Crystal & Space group & Method & Density [g/cm³] & Cohesive energy [eV/atom] & States at Fermi level [per eV per atom] \\
\hline
La3Pt3PbBi3 & R3c & r2SCAN & 11.38 & 4.84 & 0.681 \\